- tungsten dioxydichloride (Cc), atomically thin sheet, thickness 1 layer: rVV10 cleaving energy 0.22 J/m2
- S₄SnZr (P2₁/m), atomically thin sheet, number of layers: 2: LDA cleaving energy 0.26 J/m2
- RhSbSe₄ (C2/m), atomically thin sheet, number of layers: 3: HSE06+D3 cleaving energy 0.28 J/m2
- manganese disulphide (P3̄m1), atomically thin sheet, number of layers: 3: rVV10 cleaving energy 0.47 J/m2
- MnRuSe₂ (P4̄m2), atomically thin sheet, number of layers: 3: rVV10 cleaving energy 0.50 J/m2
- Bi4Sb2Se4Te5 (Cm), sheet, 1 layer: HSE06+D3 cleaving energy 0.23 J/m2
- BrINbSe₂ (P1̄), atomically thin sheet, number of layers: 4: rVV10 cleaving energy 0.34 J/m2
- GeSeTe (P2₁/m), atomically thin sheet, thickness 1 layer: r²SCAN+rVV10 cleaving energy 0.40 J/m2